1. hexagonal BaAlSi (No. 187): DFT-r2SCAN phonon-limited basal-plane resistivity at 300 K 57.49 micro-ohm cm, phonon-limited electrical resistivity ρ_c at 300 K 221.3 micro-ohm cm, λ_e-ph 0.761, conduction-electron mean free path at 300 K 3.084 nm
2. orthorhombic stannous oxide (No. 31), +2.4% biaxial strain in the (010) plane, other dimensions held: HSE06@PBE calculated E_g^dir 2.997 eV [measured: unstrained SnO (P4/nmm): smallest direct gap = 2.5 eV]
3. zircon-type scandium orthophosphate: DFT-r2SCAN density 3.69 g/cm3, energy relative to competing phases -154 meV atom⁻¹, E_coh per atom 6.29 eV atom⁻¹ [measured: density = 3.7 g/cm³ (tetragonal)]
4. GeSn2N4 (I-42d), at 4 GPa: DFT-PBE softest optical mode frequency at q = 0 (negative if unstable) 79.25 1/cm
5. V3TeBr7 (P1): r²SCAN+U+rVV10 fit to orders, mean field T_C^MFA (total-energy mapping) 172 K
6. trigonal CdPbSeTe (No. 156), (112̄0) surface plane, 4.6 Å film: optB88-vdW surface electron affinity (EA) 3.44 eV
7. orthorhombic LaMnAl (No. 38): DFT-r2SCAN maximum local magnetic moment 4.17 Bohr magnetons, magnetization 0.17 T, absolute spin polarisation at the Fermi level 17 %, energy of the lowest non-ferromagnetic order relative to the ferromagnetic state -128 meV per magnetic atom
8. scheelite-type sodium pertechnetate: rev-vdW-DF2 E_form -1.76 eV atom⁻¹